NiSr2Zn3 [Pmm2] by r2SCAN -> interband contribution to ε_2 at 0.5 eV 65, interband contribution to ε_2 at 0.75 eV 29, interband contribution to ε_2 at 1 eV 16, interband contribution to ε_2 at 1.25 eV 21, interband contribution to ε_2 at 1.5 eV 19, interband contribution to ε_2 at 2 eV 11
Mg14HfZn [P-6m2] by r2SCAN -> Hf 5d electron count per atom (filled states) 4.1, barycentre of the filled part of the Hf 5d band referenced to the Fermi energy -1.12 eV, Zn 3d electron count per atom (filled states) 10, barycentre of the filled part of the Zn 3d band referenced to the Fermi energy -7.40 eV
Ag6Ga3La2 [P-62m] by r2SCAN -> V/N 21.4 Å3/atom
Nb6Ta5W [Immm] by r2SCAN -> formation energy per atom 0.00 eV/atom